Calculated properties

KCa4(BO3)3 (space group Ama2)
functional: r²SCAN
maximum polar LO phonon wavenumber: 1376 cm-1

InSbSe (space group Pm)
functional: r2SCAN and r2SCAN+rVV10
maximum polar LO phonon wavenumber: 221 cm-1